DFT results

| Crystal | Space group | Method | Hole mass (at 14° from b) [m_e] | Hole mass (at 17° from the normal to the ab plane) [m_e] | Hole mass (at 9° from the normal to the bc plane) [m_e] |
|---|---|---|---|---|---|
| Ti3TeO8 | P1, no. 1 | r2SCAN | 2.3 | 14 | 43 |